First-principles data

With DFT-r2SCAN, we obtain for LaMg6Zn2 (space group P4/mmm) an unscreened Drude plasma energy of 5.10 eV, a minimum unscreened plasma energy over polarizations of 4.68 eV, a lowest plasmon energy of 11.39 eV, a localised surface plasmon Q factor (−ε_1/ε_2) for 633 nm light of 0.70, a fraction of incident sunlight absorbed by an opaque specimen of 26 % and a luminous transmittance T_lum for a 10 nm thin film of 18 %.